DFT results

Task: estimate the HSE06 hybrid DFT result for Sc4SnSe3 (Cmmm).
Answer: bulk modulus 80 GPa

Q: What does rVV10 give for ordered V2NbMo0.5W0.5S8 (Amm2)?
A: The volume is 18.7 Å³/atom.

Task: estimate the r2SCAN meta-GGA result for Sc3Mg4Al (Immm).
Answer: volume 22.0 Å³/atom

Q: What does r2SCAN meta-GGA give for Fr2Te (Fm-3m)?
A: The bulk modulus is 11 GPa.

Q: What does DFT (PBEsol) give for Ba substituting for Sr in SrCaAu2Sn2 (P-3m1) (1 in 6)?
A: The substitution energy is -0.03 eV.

Task: estimate the r2SCAN meta-GGA result for Hg2GeS4 (I-4).
Answer: electron density of states mass 0.19 m_e, effective density of conduction states at 300 K 2.1e+18 per cm³, distance to the next conduction band 1.61 eV, hole mass 1.1 m_e, hole density of states mass 3.3 m_e and effective density of valence states at 300 K 1.5e+20 per cm³

Q: What does r2SCAN meta-GGA give for BaAc2ZnO5 (I4/mcm)?
A: The formation energy is -3.01 eV/atom.

Task: estimate the r2SCAN meta-GGA result for amorphous Fe0.66Co0.22B0.12 alloy (remark: a learned potential made the glass; some cells are partly ordered).
Answer: harmonic heat capacity (100 K) 0.233 J/(g K), harmonic heat capacity (150 K) 0.327 J/(g K), harmonic heat capacity (200 K) 0.380 J/(g K), harmonic heat capacity (250 K) 0.412 J/(g K), harmonic heat capacity (300 K) 0.432 J/(g K) and harmonic heat capacity (400 K) 0.454 J/(g K)